Calculated properties

With r²SCAN+rVV10, we obtain for BiSnBS4 (space group P21) a P_s of 20.9 μC/cm2, an upper-bound estimate of the polarization reversal barrier E_b of 15.2 meV atom⁻¹, an upper bound to the double-well depth of the polar distortion of 15.2 meV atom⁻¹, an ideal polarisation reversal field (upper limit) of 7.9 MV/cm and an E_nonpolar − E_polar of 15.2 meV atom⁻¹.